Formula  Symmetry  Theory  Screening wavenumber [Å⁻¹]
Cs2 Hg1 Sn1 Te4  I-42m  a fit to the RPA's screening (on r2SCAN's bands)  1.13